| formula | space group | case | functional | result |
|---|---|---|---|---|
| MnNi6As | Fm-3m, #225 | - | r²SCAN+rVV10 | bulk modulus 198 GPa |
| Rb2TiCl5F | I4mm | - | r²SCAN with spin–orbit coupling | valence spin splitting 0.00 meV; conduction spin splitting 0.00 meV |
| MnV2S6 | C2/m, #12 | - | r²SCAN+rVV10 | shear modulus 22.8 GPa; Young's modulus 58.2 GPa; Poisson ratio 0.27; density 3.53 g/cm³; hydrostatic bulk modulus 34.8 GPa; universal anisotropy index 6.8 |
| Rb2Zn3O4 | C2/c, #15 | - | r2SCAN | electron density of states mass 0.30 m_e; effective density of conduction states at 300 K 4.2e+18 per cm³; distance to the next conduction band 2.87 eV; hole mass 2.2 m_e; hole density of states mass 2.5 m_e; effective density of valence states at 300 K 9.9e+19 per cm³ |
| LaPd4GaAl2 | R-3m, #166 | - | r2SCAN | absorption of a small sphere in water (400 to 700 nm) 30 μm²/μm³; absorption of a small sphere in water (700 to 1350 nm) 3.9 μm²/μm³ |
| Th3P4-type La3Se4 | - | - | r²SCAN+rVV10 | shear modulus 27.6 GPa; Young's modulus 73.5 GPa; Poisson ratio 0.33; density 6.55 g/cm³; hydrostatic bulk modulus 72.4 GPa; universal anisotropy index 0.01 |
| CdAlSiAs3 | Cc, #9 | - | HSEsol | formation energy -0.3 eV/atom |
| Pt2Pd3 | I4/mmm, #139 | (110) biaxial strain, ε_∥ = +1.5%, ε_⊥ = 0 | PBEsol | lowest optical phonon at the zone centre (negative if imaginary) 59.71 cm⁻¹ |